DFT results

## Mg$_{4}$Ag$_{3}$ (space group I4/mmm)
DFT (PBEsol) results
volume of the conventional unit cell: 256.4 Å³
number of atoms in the cell: 14

## Sr4PbSe5 (space group I4/m)
DFT (PBEsol) results
volume of the conventional unit cell (20 atoms): 590.3 Å³

## Rh$_{2}$AuGe (space group Fm$\bar{3}$m)
rSCAN results
volume of the conventional unit cell: 238.0 Å³
number of atoms in the cell: 16

## SnPbGe$_{4}$ (space group Cm)
MACE-MPA-0 (machine-learned potential) results
volume of the conventional unit cell (Z = 2): 333.7 Å³

## Ag$_{3}$Al$_{4}$ (space group I4/mmm)
DFT (PBEsol) results
volume of the conventional unit cell: 227.5 Å³
number of atoms in the cell: 14

## AcAgTeO$_{6}$ (space group P312)
rMS-RPBEl results
volume of the conventional unit cell: 138.7 Å³
number of atoms in the cell: 9
volume per atom: 15.41 Å³

## TaPtGe (space group P2$_{1}$/m)
DFT (PBEsol) results
volume of the conventional unit cell: 95.49 Å³
number of atoms in the cell: 6
volume per atom: 15.92 Å³

## Ni$_{5}$Ir$_{3}$ (space group Cmmm)
DFT (PBEsol) results
volume of the conventional unit cell (Z = 2): 189.3 Å³
volume per atom: 11.83 Å³

## Cd$_{3}$HgBe$_{2}$Te$_{6}$ (space group P3m1)
r2SCAN+rVV10 results
volume of the conventional unit cell: 365.5 Å³
number of atoms in the cell: 12

## Ga$_{4}$SbAs$_{3}$ (space group Pmc2$_{1}$)
r2SCAN+rVV10 results
volume of the conventional unit cell (32 atoms): 764.2 Å³

## CaMgNb$_{2}$B$_{8}$ (space group Immm)
HSEsol results
volume of the conventional unit cell: 234.6 Å³
number of atoms in the cell: 24
volume per atom: 9.775 Å³

## Fr$_{2}$Ni$_{3}$S$_{4}$ (space group Fmmm)
DFT (r2SCAN) results
volume of the conventional unit cell: 927.7 Å³
number of formula units Z: 4

## BiSb (space group R3m)
PET-OMat-S (machine-learned potential) results
volume of the conventional unit cell (hexagonal axes, 6 atoms): 205.7 Å³

## Au$_{3}$Mg$_{4}$ (space group I4/mmm)
PET-OMat-S (machine-learned potential) results
volume of the conventional unit cell (14 atoms): 265.1 Å³
volume per atom: 18.94 Å³

## HCdOF (space group Pmn21)
DFT (r2SCAN) results
volume of the conventional unit cell: 92.02 Å³
number of formula units Z: 2

## Al$_{3}$O$_{3}$N (space group P6$_{3}$/m)
hybrid DFT (HSE06) results
volume of the conventional unit cell (Z = 2): 163.1 Å³
volume per atom: 11.65 Å³

## Zn$_{2}$AuAl (space group P4/mmm)
DFT-LDA results
volume of the conventional unit cell (4 atoms): 59.35 Å³

## CdBeZn2O4 (space group I-42m)
DFT (r2SCAN) results
volume of the conventional unit cell (16 atoms): 177.3 Å³

## Cd2Zn5S4Se3 (space group R3m)
PET-OMAD-S (machine-learned potential) results
volume of the conventional unit cell (hexagonal axes): 926.6 Å³
number of formula units Z: 3
volume per atom: 22.06 Å³

## WFeP$_{2}$ (space group P6$_{3}$/mmc)
DFT (r2SCAN) results
volume of the conventional unit cell: 107.4 Å³
number of atoms in the cell: 8
volume per atom: 13.43 Å³

## Pb$_{3}$SnTe$_{4}$ (space group R$\bar{3}$m)
r2SCAN+rVV10 results
volume of the conventional unit cell (hexagonal axes): 806.9 Å³
number of formula units Z: 3

## LuSc2SbO7 (space group Cmcm)
DFT (r2SCAN) results
volume of the conventional unit cell (Z = 4): 517.0 Å³
volume per atom: 11.75 Å³

## Sr$_{2}$HfSe$_{4}$ (space group I4/mmm)
DFT (PBEsol) results
volume of the conventional unit cell: 400.5 Å³
number of atoms in the cell: 14

## K2PF5 (space group I4mm)
DFT-LDA results
volume of the conventional unit cell: 236.3 Å³
number of atoms in the cell: 16